Simulation summary

Crystal	Symmetry	Theory	Result
Ba2O8Zr3	C2/m, No. 12	r²SCAN	electric field gradient Vzz at Ba -12.9 ×10²¹ V/m²; η of the EFG at Ba 0.33; modulus of the barium nuclear quadrupole coupling e²Qq/h 73.4 MHz; position of the highest-frequency peak in the barium NQR spectrum 37.4 MHz
Mg2Ir2Sn	C2/c	r²SCAN	electric field gradient Vzz at Mg 1.89 ×10²¹ V/m²; η of the EFG at Mg 0.56; modulus of the magnesium nuclear quadrupole coupling e²Qq/h 9.11 MHz; position of the highest-frequency peak in the magnesium NQR spectrum 2.59 MHz; electric field gradient Vzz at Sn -26.7 ×10²¹ V/m²; η of the EFG at Sn 0.29
CeN2PaTe	I4mm, No. 107	r²SCAN	electric field gradient Vzz at N 1.10 ×10²¹ V/m²; η of the EFG at N 0.80; modulus of the nitrogen nuclear quadrupole coupling e²Qq/h 0.544 MHz; position of the highest-frequency peak in the nitrogen NQR spectrum 0.517 MHz; electric field gradient Vzz at Te 0.44 ×10²¹ V/m²; η of the EFG at Te 0.42
Co2Hf2Pd	P4/mbm, No. 127	r²SCAN	electric field gradient Vzz at Hf 13.7 ×10²¹ V/m²; η of the EFG at Hf 0.02; modulus of the hafnium nuclear quadrupole coupling e²Qq/h 1116 MHz; position of the highest-frequency peak in the hafnium NQR spectrum 239 MHz; electric field gradient Vzz at Co 3.71 ×10²¹ V/m²; η of the EFG at Co 0.52